Calculated properties

With DFT-r2SCAN, we obtain for Mg2Sr3Ba (P4mm) a cell volume V of 270.8 Å³ and a number of atoms in the cell of 6. With DFT-r2SCAN, we obtain for RhIr3 (Pm-3m) a conventional cell volume (Z = 1) of 56.27 Å³. With DFT (LDA), we obtain for InNiPdMg (F-43m) a unit cell volume (16 atoms) of 236.4 Å³ and a volume per atom of 14.78 Å³. With DFT-r2SCAN, we obtain for Ta14CsSi14N35 (P-6) a unit cell volume of 837.1 Å³ and a number of atoms in the cell of 64. Calculations on Al3Co2 (P-3m1) with EAM (force field) yield a unit-cell volume of 77.42 Å³ and a number of formula units Z of 1. With DFT-r2SCAN, we obtain for Ti6CSe2 (C2/m) a cell volume V (Z = 2) of 266.8 Å³ and a volume per atom of 14.82 Å³. With r²SCAN+U, we obtain for MoNpNa2O6 (P2_1/c) a cell volume V (Z = 2) of 249.8 Å³. With DFT-PBE, we obtain for Rh2ScY4Mg (R-3m) a unit-cell volume (hexagonal axes) of 561.1 Å³ and a number of atoms in the cell of 24.